Crystal, Symmetry, Theory, Result
Sn2Zn3PtRh, "P6_3/mmc, no. 194", r2SCAN meta-GGA, "resistivity × MFP, worst axis 19.7 ×10⁻¹⁶ Ω m²"
ZnPt3Pd, "P2_1/m, no. 11", r2SCAN meta-GGA, "resistivity × MFP, worst axis 19.1 ×10⁻¹⁶ Ω m²"
HfTi2AuN, P4/mmm, r2SCAN meta-GGA, "resistivity × MFP, worst axis 36.4 ×10⁻¹⁶ Ω m²"
Cu2Pd3V, "P4/mmm, no. 123", r2SCAN meta-GGA, "resistivity × MFP, worst axis 23.3 ×10⁻¹⁶ Ω m²"
Ni2LaAsN, "Cmcm, no. 63", r2SCAN meta-GGA, "resistivity × MFP, worst axis 21.4 ×10⁻¹⁶ Ω m²"
Pt2Hf2Mg, "P4/mbm, no. 127", r2SCAN meta-GGA, "resistivity × MFP, worst axis 19.9 ×10⁻¹⁶ Ω m²"
AlAg2MgLa, "I-4m2, no. 119", r2SCAN meta-GGA, "resistivity × MFP, worst axis 18.2 ×10⁻¹⁶ Ω m²"
Ir2RuCr, "P4/mmm, no. 123", r2SCAN meta-GGA, "resistivity × MFP, worst axis 6.77 ×10⁻¹⁶ Ω m²; current spin polarisation P 27 %"
CuNiCa, "Cm, no. 8", r2SCAN meta-GGA, "resistivity × MFP, worst axis 29.9 ×10⁻¹⁶ Ω m²"
GaMo4GeC2, "P-6m2, no. 187", r2SCAN meta-GGA, "resistivity × MFP, worst axis 22.5 ×10⁻¹⁶ Ω m²"
Ir2Mg3La, "C2/m, no. 12", r2SCAN meta-GGA, "resistivity × MFP, worst axis 41.9 ×10⁻¹⁶ Ω m²"
Zn2Pd4TiHf, "P4/mmm, no. 123", r2SCAN meta-GGA, "resistivity × MFP, worst axis 10.9 ×10⁻¹⁶ Ω m²"
NiHf6Si2, "P-62m, no. 189", r2SCAN meta-GGA, "resistivity × MFP, worst axis 38.4 ×10⁻¹⁶ Ω m²"
Zr2Ir3Ga, P63/mmc, r2SCAN meta-GGA, "resistivity × MFP, worst axis 17.1 ×10⁻¹⁶ Ω m²"
GaPtV, "P2_1/m, no. 11", r2SCAN meta-GGA, "resistivity × MFP, worst axis 24.7 ×10⁻¹⁶ Ω m²"
HfCoB4, Pbam, r2SCAN meta-GGA, "resistivity × MFP, worst axis 31.8 ×10⁻¹⁶ Ω m²"
Sc2CoSn2, I41/amd, r2SCAN meta-GGA, "resistivity × MFP, worst axis 60.4 ×10⁻¹⁶ Ω m²; current spin polarisation P 99 %"
Cr7Ti5, "P-3m1, no. 164", r2SCAN meta-GGA, "resistivity × MFP, worst axis 38.5 ×10⁻¹⁶ Ω m²"
Ga6Y2Ca, "P6/mmm, no. 191", r2SCAN meta-GGA, "resistivity × MFP, worst axis 22.3 ×10⁻¹⁶ Ω m²"
InZrHf2, "P4/mmm, no. 123", r2SCAN meta-GGA, "resistivity × MFP, worst axis 14.7 ×10⁻¹⁶ Ω m²"
YCuSn, P63/mmc, r2SCAN meta-GGA, "resistivity × MFP, worst axis 50.6 ×10⁻¹⁶ Ω m²"
IrRh6Cr, "P4/mmm, no. 123", r2SCAN meta-GGA, "resistivity × MFP, worst axis 8.45 ×10⁻¹⁶ Ω m²"
ZnAu2Sr2, "C2/m, no. 12", r2SCAN meta-GGA, "resistivity × MFP, worst axis 32.2 ×10⁻¹⁶ Ω m²"
RhMgCuO4, "Imma, no. 74", r²SCAN+U, "resistivity × MFP, worst axis 82.3 ×10⁻¹⁶ Ω m²; current spin polarisation P 100 %"
Pd5Si, "C2/m, no. 12", r2SCAN meta-GGA, "resistivity × MFP, worst axis 15.3 ×10⁻¹⁶ Ω m²"
Cs8Fr, "I4/mmm, no. 139", r2SCAN meta-GGA, "resistivity × MFP, worst axis 39.0 ×10⁻¹⁶ Ω m²"
Ga4Cu3PtSr2, "P-4m2, no. 115", r2SCAN meta-GGA, "resistivity × MFP, worst axis 29.0 ×10⁻¹⁶ Ω m²"
Pt3Rh12Fe, "P4/mmm, no. 123", r2SCAN meta-GGA, "resistivity × MFP, worst axis 7.96 ×10⁻¹⁶ Ω m²; current spin polarisation P 4 %"
Zn2Ir5GeB2, "P4/mbm, no. 127", r2SCAN meta-GGA, "resistivity × MFP, worst axis 40.4 ×10⁻¹⁶ Ω m²"
La6Sb2As3Te, "C2/m, no. 12", r²SCAN+rVV10, "resistivity × MFP, worst axis 50.7 ×10⁻¹⁶ Ω m²"
SrCaCo, C2/m, r²SCAN+rVV10, "resistivity × MFP, worst axis 86.6 ×10⁻¹⁶ Ω m²"
Ga2AgLa, "Cmcm, no. 63", r2SCAN meta-GGA, "resistivity × MFP, worst axis 31.1 ×10⁻¹⁶ Ω m²"